With derived from HSE06, and from the study of self-trapping (r2SCAN, with the carrier's self-interaction removed), with any spin-orbit correction, we obtain for C-type yttria a theoretical electron polaron level relative to the valence band maximum, with any spin-orbit correction to E_g of 4.03 eV.